We ran r2SCAN on YAg3Zn (#11) and found that its unscreened plasma energy of free electrons is 3.41 eV, its least unscreened plasma energy over polarisations is 2.97 eV, its lowest plasmon is 9.46 eV, its plasmonic quality −ε1/ε2 at 633 nm is 1.1, its sunlight absorbed by an opaque piece is 27 % and its daylight through a 10 nm film is 29 %.